{"compound": "Zr3Ag2Ga4", "space_group": "C2/m", "method": "r²SCAN", "worst-axis ρ_0λ [×10⁻¹⁶ Ω m²]": 26.4}
{"compound": "Sr3(BO3)2", "space_group": "R-3c", "method": "r²SCAN+U ΔSCF", "Stokes shift of Ce(III) luminescence [eV]": 0.38}
{"compound": "NiPd6Zn2", "space_group": "Fmmm, orthorhombic", "method": "r²SCAN", "elastic constant C44 [GPa]": 87.8, "elastic constant C55 [GPa]": 60.2, "elastic constant C66 [GPa]": 92.1}
{"compound": "GeNaSb", "space_group": "P63mc, hexagonal", "system": "+2% (0001) biaxial strain", "method": "HSEsol+SOC", "average volume per atom [Å^3/atom]": 27.9}
{"compound": "CaPd2Pt7Sr2", "space_group": "R-3m, rhombohedral", "method": "r²SCAN", "average QTAIM atomic volume of Sr [Å3]": 16.2, "average QTAIM atomic volume of Ca [Å3]": 13.9, "average QTAIM atomic volume of Pd [Å3]": 17.9, "average QTAIM atomic volume of Pt [Å3]": 20.8}
{"compound": "amorphous Zr0.8Er0.2O1.9 on monolayer MoS2", "method": "dielectric-dependent PBE0", "remark": "a learned potential made the glass; this method failed its lab check; 4f levels left out", "calculated band gap of the dielectric [eV]": 5.592}
{"compound": "Ir3MgV2", "space_group": "P4/mmm, tetragonal", "method": "r²SCAN", "ρ × λ parallel to the c axis [10⁻¹⁶ Ω m²]": 13.20}
{"compound": "Cs2AuCl", "space_group": "R3m", "method": "RS-DDH", "calculated min. direct gap [eV]": 4.686}
{"compound": "alpha-sodium aluminum dioxide", "space_group": "R-3m, rhombohedral", "method": "r²SCAN+rVV10", "electron effective mass [m0]": 0.42}
{"compound": "Co2TiZn", "space_group": "I4/mmm, tetragonal", "method": "r²SCAN", "calculated band gap [eV]": 0.00}
{"compound": "(Ta2O5)0.351(Bi2O3)0.142(HfO2)0.269(TiO2)0.239 glass", "method": "r²SCAN+rVV10", "remark": "a learned potential made the glass", "harmonic c_V at 100 K [J g⁻¹ K⁻¹]": 0.133, "harmonic c_V at 150 K [J g⁻¹ K⁻¹]": 0.192, "harmonic c_V at 200 K [J g⁻¹ K⁻¹]": 0.237, "harmonic c_V at 250 K [J g⁻¹ K⁻¹]": 0.272, "harmonic c_V at room temperature [J g⁻¹ K⁻¹]": 0.297, "harmonic c_V at 400 K [J g⁻¹ K⁻¹]": 0.331}
{"compound": "ReO3F (rhenium trioxyfluoride)", "space_group": "P2/c, monoclinic", "system": "T/K = 300", "method": "r²SCAN+rVV10", "median v_g of heat-carrying phonons along the κ_max direction [km s⁻¹]": 1.6, "τ_median of heat carriers along the axis of largest κ [ps]": 6.3}
{"compound": "Gd2S3", "space_group": "Pnma", "system": "at 300 K", "method": "r²SCAN", "phonon frequency below which 50% of the heat is carried for a grain size of 100 nm [cm-1]": 62, "phonon frequency below which 90% of the heat is carried for a grain size of 100 nm [cm-1]": 135}
{"compound": "monolayer h-BN in contact with Ni(100)", "method": "r²SCAN+rVV10", "unrelaxed W_sep [J/m²]": 0.680, "monolayer–substrate separation [Å]": 2.623, "WF of the contact [eV]": 5.090, "vacuum-level shift ΔE_vac upon sheet adsorption [eV]": -1.550}
{"compound": "LaP6Si2", "space_group": "Cmc21, orthorhombic", "system": "carbon dopant on a phosphorus site, Wyckoff position 4a (0, 0.16, 0.72)", "method": "r²SCAN with HSE06 band edges", "zero-phonon line for electron capture in charge state 0 [eV]": 1.03, "relaxation energy for electron capture in charge state 0 [eV]": 0.26, "average phonon energy ⟨ħω⟩ for electron trapping at a defect of charge 0 [meV]": 44, "lower-bound estimate of the Huang–Rhys parameter S for electron trapping in charge state 0": 5.9, "classical activation energy for non-radiative electron capture by a centre of charge 0 [eV]": 0.57, "E_em (radiative e⁻ capture, initial charge 0) [eV]": 0.77}
{"compound": "Ba2Ge2PtSi", "space_group": "Pmm2, orthorhombic", "method": "r²SCAN+rVV10", "calculated density [g/cm3]": 6.76, "energy relative to the most stable decomposition products [meV per atom]": 109, "cohesive energy [eV/atom]": 4.66, "density of states at the Fermi level [per eV per atom]": 0.48}
{"compound": "AlGaP2", "space_group": "R3m, rhombohedral", "method": "r²SCAN", "average Ga Bader charge [e]": 0.91, "average Al Bader charge [e]": 2.19, "average P Bader charge [e]": -1.55}
{"compound": "LiCuCdSiSe2S2", "space_group": "C2", "system": "S vacancy", "method": "the study of a defect in HSE06 (with r²SCAN+rVV10's lattice and size correction)", "HSE06 donor ionization energy [eV]": 1.80, "acceptor transition level of the defect above the valence band maximum (HSE06) [eV]": 2.20, "HSE06 energy separation between the deepest anion vacancy level and the nearer band edge [eV]": 0.63}
{"compound": "La2O2Te (lanthanum oxytelluride)", "space_group": "I4/mmm, tetragonal", "method": "r²SCAN", "5s orbital population per Te atom (occupied states)": 1.7, "centroid of the occupied Te 5s PDOS (E_VBM = 0) [eV]": -9.89, "5p orbital population per Te atom (occupied states)": 4.7, "centroid of the occupied Te 5p PDOS (E_VBM = 0) [eV]": -1.40}
{"compound": "CoCr3Ta2", "space_group": "R-3m, rhombohedral", "method": "AM05", "remark": "doubtful: it includes the strain energy of another functional's geometry", "formation energy per atom [eV/atom]": -0.13}
{"compound": "F8Sn2Zr", "space_group": "C2/m, monoclinic", "system": "119Sn Mössbauer spectroscopy", "method": "r²SCAN+rVV10", "Sn Mössbauer isomer shift with respect to CaSnO3 or SnO2 [mm/s]": 3.76, "Mössbauer quadrupole splitting of tin [mm/s]": 1.94, "V_zz(Sn) [×10²¹ V/m²]": -23.4, "tin electric field gradient (EFG) asymmetry parameter": 0.17}
{"compound": "Al3Fe2Mn", "space_group": "P4/mmm, tetragonal", "method": "HSE06", "remark": "doubtful", "average volume per atom [Å^3/atom]": 12.8}
{"compound": "Ba4CeZr3O12", "space_group": "Im-3m", "method": "r²SCAN+SOC", "SOC-corrected r2SCAN band gap [eV]": 2.66}
{"compound": "AgIrS2", "space_group": "R-3m, rhombohedral", "method": "r²SCAN", "formation energy per atom [eV/atom]": -0.40}